Simulation summary

With r2SCAN+U+rVV10 shifted to the HSE06 gap, we obtain for K2Mn3Cl8 (C2/m) a refractive index at 589 nm for light polarized at 9° to a of 1.70, a refractive index n for 589 nm light polarised almost normal to the a–b plane of 1.71 and a refractive index along the b axis at 589 nm of 1.71. Calculations on Na2TlBiBr6 (R3) with r2SCAN shifted to the HSE06 gap+SOC yield a refractive index perpendicular to the c axis at 589 nm of 2.25 and a c-axis refractive index at 589 nm of 2.24. With r2SCAN shifted to the HSE06 gap, we obtain for InAl2CrS6 (C2/c) a principal refractive index at 589 nm (axis close to the bc-plane normal) of 2.68, a 589 nm refractive index for polarization 4° off the c-axis of 2.73 and a refractive index along the b axis at 589 nm of 2.74. With r2SCAN+rVV10 shifted to the HSE06 gap, we obtain for Ba3Hf2S7 (Cmmm) a n_a(589 nm) of 2.90, a refractive index along the b axis at 589 nm of 2.93 and a c-axis refractive index at 589 nm of 2.99.